DFT results

TiSr2BaO5 (Immm) was studied in r2SCAN, where its size of the Sr NMR quadrupolar coupling C_Q equals 50.1 MHz, its highest ν_NQR(Sr) equals 8.13 MHz, its principal component of the electric field gradient at the titanium site equals 1.59 ×10²¹ V/m², its η of the EFG at Ti equals 0.55, its size of the Ti NMR quadrupolar coupling C_Q equals 9.51 MHz and its highest ν_NQR(Ti) equals 1.97 MHz.
Ca3Ge(SO4)2(OH)6·3H2O (P6_3/mmc) was studied in r2SCAN, where its size of the Ge NMR quadrupolar coupling C_Q equals 1.39 MHz, its highest ν_NQR(Ge) equals 0.231 MHz, its principal component of the electric field gradient at the sulfur site equals 0.083 ×10²¹ V/m², its η of the EFG at S equals 0.00, its size of the S NMR quadrupolar coupling C_Q equals 0.138 MHz and its highest ν_NQR(S) equals 0.069 MHz.
Within r²SCAN+rVV10, CaCs3Ge2Br9 (P-3m1) is found to have a size of the Ge NMR quadrupolar coupling C_Q of 0.687 MHz and a highest ν_NQR(Ge) of 0.115 MHz.
CuAu3Ga2 (Pmmn) was studied in r2SCAN, where its size of the Ga NMR quadrupolar coupling C_Q equals 27.4 MHz and its highest ν_NQR(Ga) equals 13.7 MHz.